First-principles data

When Cs3HoY2Se6 in C2/m is calculated with r2SCAN+rVV10, the cell volume V (Z = 2) is 763.2 Å³ and the volume per atom is 31.80 Å³.
When monoclinic Na₃K₃Sb₂ in Cm, No. 8 is calculated with PBEsol, the cell volume V is 557.9 Å³, the number of formula units Z is 2 and the volume per atom is 34.87 Å³.
We ran r2SCAN+U on triclinic ferric orthophosphate in P1̄, No. 2 and found that its unit-cell volume (Z = 2) is 149.9 Å³.
When rhombohedral Al₃Pt₄La in R3̄m, No. 166 is calculated with HSE06, the unit cell volume (hexagonal axes) is 423.6 Å³ and the number of atoms in the cell is 24.